crystal; space group; theory; result
Ca2Cu3Al5; Ibam; DFT (r2SCAN); "interband ε2 (3 eV) 11; interband ε2 (5 eV) 4.9"
La3Ga4Al7; C2/m; DFT (r2SCAN); "interband ε2 (0.5 eV) 100; interband ε2 (0.75 eV) 69; interband ε2 (1 eV) 57; interband ε2 (1.25 eV) 47; interband ε2 (1.5 eV) 35; interband ε2 (2 eV) 27"
Mg5Ni6Si; Immm; DFT (r2SCAN); "interband ε2 (0.5 eV) 54; interband ε2 (0.75 eV) 25; interband ε2 (1 eV) 20; interband ε2 (1.25 eV) 16; interband ε2 (1.5 eV) 14; interband ε2 (2 eV) 12"
Ba4SnTeI2; P2/m; r2SCAN+rVV10; "interband ε2 (3 eV) 3.9; interband ε2 (5 eV) 4.5"
Sc3Ag4Sn4; Immm; DFT (r2SCAN); "interband ε2 (3 eV) 15; interband ε2 (5 eV) 7.1"
CaZrRh; P4/nmm; DFT (r2SCAN); "interband ε2 (3 eV) 12; interband ε2 (5 eV) 8.8"
YbSeO4; Cmcm; DFT (r2SCAN); "interband ε2 (3 eV) 1.4; interband ε2 (5 eV) 0.66"
ordered LaSb0.5P0.5; P4/mmm; r2SCAN+rVV10; "interband ε2 (0.5 eV) 9.5; interband ε2 (0.75 eV) 12; interband ε2 (1 eV) 10; interband ε2 (1.25 eV) 9.2; interband ε2 (1.5 eV) 9.5; interband ε2 (2 eV) 8.4"
BaGe3; I4/mmm; DFT (r2SCAN); "interband ε2 (0.5 eV) 96; interband ε2 (0.75 eV) 48; interband ε2 (1 eV) 25; interband ε2 (1.25 eV) 19; interband ε2 (1.5 eV) 19; interband ε2 (2 eV) 14"
Zr3Ni2Ge4; C2/m; DFT (r2SCAN); "interband ε2 (3 eV) 15; interband ε2 (5 eV) 13"
CaAg3; P63/mmc; DFT (r2SCAN); "interband ε2 (0.5 eV) 133; interband ε2 (0.75 eV) 52; interband ε2 (1 eV) 24; interband ε2 (1.25 eV) 13; interband ε2 (1.5 eV) 7.5; interband ε2 (2 eV) 3.3"
La2Ir3Al9; Cmcm; DFT (r2SCAN); "interband ε2 (3 eV) 20; interband ε2 (5 eV) 11"
Ba2Mg15Ag2; R-3m; DFT (r2SCAN); "interband ε2 (3 eV) 5.9; interband ε2 (5 eV) 1.5"
CuTaNbTe4; Pm; DFT (r2SCAN); "interband ε2 (3 eV) 11; interband ε2 (5 eV) 11"
SrPdAuSi2; I-4m2; DFT (r2SCAN); "interband ε2 (3 eV) 9.8; interband ε2 (5 eV) 5.5"
Ca3Rh2Bi3; Cmcm; r2SCAN+rVV10; "interband ε2 (3 eV) 9.8; interband ε2 (5 eV) 7.4"
EuCo2Si2; I4/mmm; DFT (r2SCAN); "interband ε2 (3 eV) 10; interband ε2 (5 eV) 6.8"
Pd4Bi3; I4/mmm; DFT (r2SCAN); "interband ε2 (0.5 eV) 114; interband ε2 (0.75 eV) 69; interband ε2 (1 eV) 42; interband ε2 (1.25 eV) 28; interband ε2 (1.5 eV) 24; interband ε2 (2 eV) 19"
TiFeCoGe; F-43m; DFT (r2SCAN); "interband ε2 (0.5 eV) 13; interband ε2 (0.75 eV) 16; interband ε2 (1 eV) 18; interband ε2 (1.25 eV) 17; interband ε2 (1.5 eV) 17; interband ε2 (2 eV) 17"
Li4CuZnGa2; P-4m2; DFT (r2SCAN); "interband ε2 (3 eV) 1.6; interband ε2 (5 eV) 6.0"
VNiPt; Pmmm; DFT (r2SCAN); "interband ε2 (0.5 eV) 48; interband ε2 (0.75 eV) 34; interband ε2 (1 eV) 38; interband ε2 (1.25 eV) 39; interband ε2 (1.5 eV) 37; interband ε2 (2 eV) 43"
YGaSi; P63/mmc; DFT (r2SCAN); "interband ε2 (3 eV) 13; interband ε2 (5 eV) 9.6"
Ba2Pt5P; I4mm; DFT (r2SCAN); "interband ε2 (3 eV) 12; interband ε2 (5 eV) 6.8"
Na3Tl5; I4/mmm; DFT (r2SCAN); "interband ε2 (3 eV) 3.1; interband ε2 (5 eV) 3.0"
Li2PdSb; F-43m; DFT (r2SCAN); "interband ε2 (0.5 eV) 28; interband ε2 (0.75 eV) 5.2; interband ε2 (1 eV) 2.0; interband ε2 (1.25 eV) 1.2; interband ε2 (1.5 eV) 0.94; interband ε2 (2 eV) 0.57"
Ni3Pt; C2/m; DFT (r2SCAN); "interband ε2 (3 eV) 12; interband ε2 (5 eV) 5.3"
Ca2CuAl4Ge2; I4/mmm; DFT (r2SCAN); "interband ε2 (0.5 eV) 13; interband ε2 (0.75 eV) 9.0; interband ε2 (1 eV) 13; interband ε2 (1.25 eV) 16; interband ε2 (1.5 eV) 12; interband ε2 (2 eV) 19"
Ti2Ta2C3; C2/m; DFT (r2SCAN); "interband ε2 (3 eV) 13; interband ε2 (5 eV) 10"
Na3Ba7Pt2; Cmmm; DFT (r2SCAN); "interband ε2 (3 eV) 3.8; interband ε2 (5 eV) 2.1"
Sc4VRu5; P4/mmm; DFT (r2SCAN); "interband ε2 (3 eV) 18; interband ε2 (5 eV) 13"
ZrNiAs2; P4/nmm; DFT (r2SCAN); "interband ε2 (0.5 eV) 59; interband ε2 (0.75 eV) 61; interband ε2 (1 eV) 49; interband ε2 (1.25 eV) 37; interband ε2 (1.5 eV) 31; interband ε2 (2 eV) 24"
Zr4SiN2; Cmcm; DFT (r2SCAN); "interband ε2 (3 eV) 12; interband ε2 (5 eV) 7.6"